Computed values

γ-magnesium silver antimonide
functional: r2SCAN meta-GGA
density of electronic states g(E) within roughly 0.4 eV on either side of the Fermi level: 0.113 states/eV per atom

Na4Al3Si3O12(NO3) (space group Ccc2)
functional: r2SCAN meta-GGA
high-frequency dielectric constant ε∞: 2.21
lowest optic-mode frequency ω_opt,min: -42 1/cm
maximum zone-center phonon frequency with LO-TO splitting: 1428 1/cm

Pb3Li8 (space group R-3m)
functional: r2SCAN meta-GGA
calculated energy band gap: 0.00 eV

rock-salt scandium antimonide (space group Fm-3m)
functional: DFT (PBEsol)
λ: 0.116
electron mean free path at 300 K: 25.61 nm

FeBi2AgS5 (space group P2/m)
functional: r2SCAN meta-GGA
crystallographic density Dx: 5.59 g/cm^3
energy above the lowest-energy combination of other phases: 51 meV/atom
crystal binding energy relative to isolated atoms: 3.37 eV atom⁻¹

sylvite (potassium chloride)
functional: DFT (PBE)
calculated energy band gap: 5.17 eV
experimental value: band gap 8.7 eV (rock salt, mostly low-temperature values)

Mn5Be7 (space group P-3m1)
functional: r2SCAN meta-GGA
crystallographic density Dx: 4.72 g/cm^3
energy above the lowest-energy combination of other phases: 75 meV/atom
crystal binding energy relative to isolated atoms: 3.70 eV atom⁻¹
density of states at the Fermi energy: 0.35 per eV per atom

CaSnO4H2 (space group P21/c)
functional: r2SCAN+rVV10
formation energy: -2.01 eV atom⁻¹

Mg2Hg3As2O8 (space group P-1)
functional: HSE06 hybrid DFT
calculated lowest direct bandgap: 2.78 eV

VCuI3 (space group R-3c)
functional: DFT (PBE)
largest atom-resolved magnetic moment: 2.62 Bohr magnetons
magnetization: 0.23 T
ferromagnetic stabilization energy relative to the lowest competing magnetic order: 0.0 meV per magnetic atom

AsSbSeTe2, sheet
functional: DFT (PBEsol)
remark: without LO-TO splitting
highest Γ-point phonon frequency: 202 1/cm

Cu3Se2 (space group P-421m)
functional: r2SCAN+rVV10
lowest principal plasma energy: 2.16 eV
principal plasma energy ratio ħω_p,mid/ħω_p,max: 1

MgSnO2 (space group P4mm)
functional: SevenNet-l3i5+D3(BJ) (machine-learned potential)
V/N: 16.6 Å3/atom

BiAu3S3 (space group P-3m1)
functional: HSE06 hybrid DFT
calculated lowest direct bandgap: 1.80 eV

GaRbO2 (space group Pbca)
functional: r2SCAN meta-GGA
crystallographic density Dx: 4.80 g/cm^3
energy above the lowest-energy combination of other phases: -84 meV/atom
crystal binding energy relative to isolated atoms: 4.33 eV atom⁻¹

WSeBr4 (space group I4)
functional: r2SCAN+D4
calculated lowest direct bandgap: 1.54 eV

Mg3SeTe2 (space group Immm)
functional: PET-OMat-S (machine-learned potential)
frequency of the lowest Γ-point optical mode (negative values denote imaginary frequencies): 50.49 1/cm

Ti2CAs (space group R-3m)
functional: DFT (PBEsol)
crystallographic density Dx: 5.794 g/cm^3
mean nearest-neighbor separation: 2.266 angstrom
unit-cell parameter a: 3.177 angstrom
c: 17.97 angstrom
mean distance d_avg of the 6 nearest atoms from the As site: 2.628 angstrom

Cs6Te2S (space group P42/mnm)
functional: DFT (PBE)
magnetic moment per atom: 0.00 μB per atom

SnZrSe4 (space group C2/m), sheet, 4 layers
functional: r2SCAN+rVV10
cleavage energy Ecl: 0.30 J m-2

MnHfP (space group Pnma)
functional: r2SCAN meta-GGA
incompressibility: 177 GPa

Ti3SnS8 (space group P-4)
functional: r2SCANh
calculated min. direct gap: 2.347 eV

CaZnSi2 (space group Cmcm)
functional: vdW-DF-cx
formation energy: -0.36 eV atom⁻¹

murdochite-type MnMg6O8
functional: r2SCAN meta-GGA
formation energy: -2.82 eV atom⁻¹